First-principles data

[DFT (PBEsol)] tetragonal Fe1 Pd1 Pt4 Sb1 [P4/mmm] (remark: doubtful): magnetocrystalline anisotropy energy E_MCA (positive favors an easy axis) = -0.113 meV atom⁻¹